DFT results

Q: What does r²SCAN give for monoclinic erbium oxyhydroxide?
A: The vibrational free energy F_vib at T = 50 K is 119 meV atom⁻¹, the vibrational free energy F_vib at T = 100 K is 118 meV atom⁻¹, the vibrational free energy F_vib at T = 200 K is 109 meV atom⁻¹, the vibrational free energy F_vib at T = 298 K is 94 meV atom⁻¹, the vibrational free energy F_vib at T = 600 K is 14 meV atom⁻¹ and the vibrational free energy F_vib at T = 1000 K is -142 meV atom⁻¹.

Q: What does r²SCAN give for NdFeSi in P4/nmm?
A: The C11 is 142 GPa, the C12 is 38.2 GPa, the C13 is 61.6 GPa, the C33 is 102 GPa, the C44 is 33.4 GPa and the C66 is 67.5 GPa.